DFT results

We ran r2SCAN+rVV10 on RuW2N (space group P-6m2) and found that its unit cell volume (4 atoms) is 49.71 Å³. We ran PBEsol on Ca2LaCP (space group P4mm) and found that its unit cell volume (5 atoms) is 122.8 Å³. When AlScN2 (space group R3m) is calculated with PBEsol, the unit cell volume (hexagonal axes) is 148.2 Å³ and the number of formula units Z is 3. When strontium zirconium oxide (space group Pnma) is calculated with SevenNet-l3i5 (machine-learned potential), the unit cell volume (Z = 4) is 286.7 Å³. We ran r2SCAN on Zn2SSe (space group P-4m2) and found that its unit cell volume is 84.33 Å³ and its number of atoms in the cell is 4. When HfTaMoSi6 (space group P2) is calculated with PBEsol, the unit cell volume is 129.6 Å³, the number of atoms in the cell is 9 and the volume per atom is 14.40 Å³. We ran PBEsol on FePt2Ir (space group Pmmm) (remark: not the ground state) and found that its unit cell volume is 56.09 Å³ and its number of atoms in the cell is 4. When gamma-SeO2 (space group Pmc21) is calculated with rVV10, the unit cell volume (24 atoms) is 350.2 Å³. When BaTl (space group Pm-3m) is calculated with r2SCAN, the unit cell volume is 79.08 Å³ and the number of atoms in the cell is 2. We ran PBEsol on Al2NiTa (space group P4/mmm) and found that its unit cell volume is 55.88 Å³ and its number of atoms in the cell is 4. When Zr4Hf8CsN16 (space group R-3m) is calculated with r2SCAN, the unit cell volume (hexagonal axes) is 1429 Å³, the number of formula units Z is 3 and the volume per atom is 16.43 Å³. When URhPdGaGe (space group P4/nmm) is calculated with r2SCAN, the unit cell volume is 181.0 Å³, the number of atoms in the cell is 10 and the volume per atom is 18.10 Å³.